Calculations on CoMn2B2 (P4/mbm) with r2SCAN meta-GGA yield a volumetric mass density of 6.97 g cm⁻³, an energy above the convex hull of competing phases of 9 meV atom⁻¹, an atomization energy per atom of 5.12 eV per atom and a density of states at the Fermi level of 0.34 per eV per atom.
Calculations on amorphous SiO1.29N0.48 with r²SCAN+rVV10 (remark: a learned potential made the glass) yield a specific mass of 2.53 g cm⁻³.
With r2SCAN meta-GGA, we obtain for Zr3Sc2Si3 (P6_3/mcm) a volumetric mass density of 4.87 g cm⁻³, an energy above the convex hull of competing phases of 15 meV atom⁻¹, an atomization energy per atom of 5.73 eV per atom and a density of states at the Fermi level of 0.39 per eV per atom.
Calculations on CdZnAs2P2 (C2221) with r2SCAN meta-GGA yield a volumetric mass density of 4.93 g cm⁻³, an energy above the convex hull of competing phases of 64 meV atom⁻¹ and an atomization energy per atom of 2.69 eV per atom.
With r2SCAN meta-GGA, we obtain for Ni5SrP3 (Cmcm) a volumetric mass density of 6.52 g cm⁻³, an energy above the convex hull of competing phases of -12 meV atom⁻¹, an atomization energy per atom of 4.68 eV per atom and a density of states at the Fermi level of 0.49 per eV per atom.
Calculations on Mn2B3 (Cmcm) (ISPIN = 1) with r2SCAN meta-GGA yield a volumetric mass density of 6.33 g cm⁻³, an atomization energy per atom of 5.11 eV per atom and a density of states at the Fermi level of 0.964 per eV per atom.
With r2SCAN meta-GGA, we obtain for Hf3C2Sb (P6_3/mmc) a volumetric mass density of 12.04 g cm⁻³, an energy above the convex hull of competing phases of 4 meV atom⁻¹, an atomization energy per atom of 7.07 eV per atom and a density of states at the Fermi level of 0.32 per eV per atom.
Calculations on amorphous Ta2O5-La2O3-TiO2-SiO2 (molar ratio 25:22.1:39.7:13.2) with r²SCAN+rVV10 (remark: a learned potential made the glass) yield a gravimetric density of 6.052 g cm⁻³, an elastic modulus (E) of 91.373 GPa, an average cation coordination of 6.080, a mean bond length ⟨d⟩ of 2.149 Å and a per-atom formation energy of -3.357 eV per atom.
Calculations on Sm4EuNi3C (Cmcm) with r2SCAN meta-GGA yield a volumetric mass density of 7.76 g cm⁻³, an energy above the convex hull of competing phases of 46 meV atom⁻¹ and a density of states at the Fermi level of 0.57 per eV per atom.
Calculations on ordered Lu2Te1.5S1.5 (Pm) with HSE06 hybrid DFT yield a volumetric mass density of 6.655 g cm⁻³, a mean nearest-neighbor separation of 2.736 Å, a lattice parameter a of 7.056 Å, a lattice constant b of 4.083 Å, a c lattice constant of 10.60 Å and a β (conventional cell) of 105.6 deg.
Calculations on Nb4CN2 (P2/m) with r2SCAN meta-GGA yield a volumetric mass density of 8.05 g cm⁻³, an atomization energy per atom of 7.04 eV per atom and a density of states at the Fermi level of 0.416 per eV per atom.
With r2SCAN meta-GGA, we obtain for Mo6AgC (Cm) a volumetric mass density of 9.85 g cm⁻³, an energy above the convex hull of competing phases of 61 meV atom⁻¹, an atomization energy per atom of 5.52 eV per atom and a density of states at the Fermi level of 0.54 per eV per atom.